First-principles data

Crystal & Space group & Functional & Result \\
\hline
Nb$_3$Au & P4/mmm, No. 123 & OFR2 & unit cell volume (4 atoms) 69.92 Å³; volume per atom 17.48 Å³ \\
I$_3$F & Cmc2$_1$, No. 36 & r2SCAN+D3(BJ) & unit cell volume (16 atoms) 582.9 Å³ \\
MgGeN$_2$ & I$\bar{4}$2d, No. 122 & r2SCAN & unit cell volume 187.6 Å³; number of atoms in the cell 16 \\
SnTe & Pnma, No. 62 & rVV10 & unit cell volume 272.9 Å³; number of atoms in the cell 8 \\
CsRbHgO$_2$ & I4mm, No. 107 & LAK & unit cell volume (10 atoms) 270.9 Å³ \\
Bi$_8$Ir$_7$SbO$_{32}$ & P1, No. 1 & r2SCANh & unit cell volume (48 atoms) 607.7 Å³; volume per atom 12.66 Å³ \\
In$_3$AlO$_6$ & Cm, No. 8 & r2SCAN & unit cell volume 256.8 Å³; number of formula units Z 2 \\
YPd$_{14}$Sb & P4/mmm, No. 123 & r2SCAN & unit cell volume 252.2 Å³; number of formula units Z 1; volume per atom 15.76 Å³ \\
Ga5As4Sb & Imm2 & LDA & unit cell volume 463.1 Å³; number of formula units Z 2; volume per atom 23.15 Å³ \\
CsAgS & Cmcm, No. 63 & r2SCAN+rVV10 & unit cell volume 384.6 Å³; number of atoms in the cell 12 \\
NbN & I4$_1$md, No. 109 & PET-OMat-S (machine-learned potential) & unit cell volume 88.98 Å³; number of atoms in the cell 8 \\
stannite-type Cu$_2$ZnGeSe$_4$ & - & PET-OMat-S (machine-learned potential) & unit cell volume (Z = 2) 360.7 Å³ \\
TiO$_2$(B) & C2/m, No. 12 & PET-MAD-S 1.6+D3(BJ) (machine-learned potential) & unit cell volume 282.8 Å³; number of formula units Z 8 \\
GeSi5 & Pmma & r2SCAN & unit cell volume 246.0 Å³; number of formula units Z 2; volume per atom 20.50 Å³ \\
PdPtCu6 & Fm-3m & r2SCAN & unit cell volume 398.1 Å³; number of atoms in the cell 32 \\
LaRh$_2$Ge$_2$ & I4/mmm, No. 139 & r2SCAN & unit cell volume (10 atoms) 186.9 Å³; volume per atom 18.69 Å³ \\
CaZn$_5$ & P6/mmm, No. 191 & r2SCAN & unit cell volume (Z = 1) 102.1 Å³ \\
Ga$_4$AlN$_2$As$_3$ & Imm2, No. 44 & PBEsol & unit cell volume (Z = 2) 344.9 Å³; volume per atom 17.25 Å³ \\
B$_4$SbP$_3$ & P$\bar{4}$3m, No. 215 & PET-OMat-S+D3(BJ) (machine-learned potential) & unit cell volume 102.8 Å³; number of atoms in the cell 8 \\
Sr$_3$NiO & Pm$\bar{3}$m, No. 221 & vdW-DF2 & unit cell volume 136.8 Å³; number of formula units Z 1 \\
Co$_3$Pd & Immm, No. 71 & MACE-MPA-0 (machine-learned potential) & unit cell volume (8 atoms) 97.94 Å³; volume per atom 12.24 Å³ \\
Ba$_3$Mg$_2$Zn & P4/mmm, No. 123 & r2SCAN & unit cell volume 233.7 Å³; number of atoms in the cell 6 \\
CuPt-ordered Ga$_2$PAs & - & PBE & unit cell volume (hexagonal axes, 12 atoms) 267.0 Å³ \\
ZrGe$_2$O$_6$ & P$\bar{3}$1m, No. 162 & PBE & unit cell volume 97.11 Å³; number of atoms in the cell 9 \\